Formula & Space group & Functional & Constant-pressure heat capacity at 300 K from a machine-learning potential [J/(mol K)] \\
\hline
PtMo$_{24}$W$_7$ & Fm$\bar{3}$m & a learned potential, quasi-harmonic to first order, at constant pressure, without any electrons' part, on a structure that the potential relaxed and DFT didn't & 749 \\